[r²SCAN] tetragonal ordered Hf2In2.5Al0.5 [P4/m], (211) surface plane: surface energy = 1.25 J/m²